1. LaPd5Al4 (space group P4/mmm, No. 123): PBEsol cell volume 156.4 Å³, number of formula units Z 1
2. Heusler Co2TiSn: r2SCAN+rVV10 unit cell volume 220.0 Å³, number of formula units Z 4
3. ordered Sn0.5Si0.5Pb (space group P3m1, No. 156): WC volume of the unit cell (4 atoms) 137.1 Å³
4. Sn4PbGeSe6 (space group C2/m, No. 12): r2SCAN cell volume V (24 atoms) 644.8 Å³, volume per atom 26.87 Å³
5. Y3B2 (space group R-3m, No. 166): optB88-vdW conventional cell volume (hexagonal axes, 15 atoms) 340.5 Å³, volume per atom 22.70 Å³
6. AlV3O6 (space group R3, No. 146): SevenNet-0 (machine-learned potential) unit-cell volume (hexagonal axes, Z = 3) 308.0 Å³
7. Ta5WN6 (space group P-6, No. 174): PET-OMAD-S (machine-learned potential) unit cell volume 133.6 Å³, number of formula units Z 1
8. In3GaPAs3 (space group Pmm2, No. 25): PET-OMat-S (machine-learned potential) cell volume V (8 atoms) 218.9 Å³
9. VMo4Sn (space group Cmmm, No. 65): r2SCAN unit cell volume (12 atoms) 192.0 Å³
10. LiC (space group Immm, No. 71): PBE unit cell volume (8 atoms) 94.08 Å³
11. Ba3SnTi2O9 (space group Cmmm, No. 65): PBEsol cell volume V (30 atoms) 390.1 Å³, volume per atom 13.00 Å³
12. BaPt5In2 (space group Pnma, No. 62): r2SCAN unit cell volume (32 atoms) 660.5 Å³
13. NaLiCrO4 (space group I2_12_12_1, No. 24): r2SCAN unit-cell volume (Z = 4) 349.7 Å³
14. Nb8Os (space group I4/mmm, No. 139): r2SCAN unit-cell volume (18 atoms) 314.5 Å³, volume per atom 17.47 Å³
15. BeTe (space group Fm-3m, No. 225): PBEsol volume of the unit cell 149.0 Å³, number of atoms in the cell 8, volume per atom 18.62 Å³
16. ordered CdS0.2Te0.8 (space group I-4m2, No. 119): LDA cell volume V (20 atoms) 622.4 Å³, volume per atom 31.12 Å³
17. InGa3TeSe3 (space group Cm): MACE-MPA-0+D3(BJ) (machine-learned potential) cell volume V (16 atoms) 429.7 Å³
18. vulcanite CuTe (space group Pmmn): r2SCAN+D3(BJ) cell volume (4 atoms) 89.69 Å³
19. NdCrB4 (space group Cmmm, No. 65): r2SCAN conventional cell volume 253.2 Å³, number of formula units Z 4
20. BaZn3Ge (space group I4mm): r2SCAN volume of the conventional unit cell (Z = 2) 215.3 Å³
21. B1 NaF: r2SCAN+D4 conventional cell volume (Z = 4) 95.08 Å³
22. Mg3Cd2ZnSe6 (space group P-4m2, No. 115): r2SCAN cell volume 317.4 Å³, number of atoms in the cell 12
23. CsAlTi2O6 (space group Immm): r2SCAN cell volume V (Z = 4) 566.4 Å³, volume per atom 14.16 Å³
24. FeGa (space group Cmcm, No. 63): MACE-MPA-0 (machine-learned potential) (remark: not the ground state; doubtful: it relaxed to a cell whose proportions differ from the given one's by over 8%) unit-cell volume 107.2 Å³, number of formula units Z 4, volume per atom 13.40 Å³
25. K2CrAgBr6 (space group Fm-3m): PET-OMat-S (machine-learned potential) unit-cell volume 1226 Å³, number of formula units Z 4
26. KYTe2 (space group R-3m, No. 166): PET-OMAD-S (machine-learned potential) unit cell volume (hexagonal axes, 12 atoms) 410.1 Å³
27. Au2N4TeSe (space group P1, No. 1): HSE06+D3 unit cell volume 208.6 Å³, number of formula units Z 1
28. Mn2Zr2CGe2 (space group I4/mmm): SevenNet-l3i5 (machine-learned potential) volume of the unit cell (Z = 2) 209.7 Å³
29. Bi3Sb2Br15 (space group Cmc2_1, No. 36): r2SCAN+rVV10 cell volume V 2521 Å³, number of formula units Z 4
30. BaCuZnAl (space group R3m): HSE03 unit cell volume (hexagonal axes) 296.8 Å³, number of formula units Z 3
31. Ir4Bi4Se3S (space group R3, No. 146): PET-MAD-S 1.6 (machine-learned potential) unit-cell volume (hexagonal axes) 754.2 Å³, number of formula units Z 3
32. MgMnSnO4 (space group Imma, No. 74): r2SCAN+U unit cell volume (Z = 4) 336.3 Å³, volume per atom 12.01 Å³